We ran r2SCAN+rVV10 on BaSeS3 (Pnma) and found that its Cv(50 K) is 43.5 J/(mol K), its Cv(100 K) is 79.0 J/(mol K), its Cv(200 K) is 106.5 J/(mol K), its Cv(298 K) is 115.5 J/(mol K), its Cv(600 K) is 122.5 J/(mol K) and its Cv(1000 K) is 124.0 J/(mol K). When Pd₂Se₃ (Cmcm, #63) is calculated with r2SCAN+rVV10, the Cv(50 K) is 41.5 J/(mol K), the Cv(100 K) is 83.0 J/(mol K), the Cv(200 K) is 111.0 J/(mol K), the Cv(298 K) is 118.0 J/(mol K), the Cv(600 K) is 123.0 J/(mol K) and the Cv(1000 K) is 124.0 J/(mol K).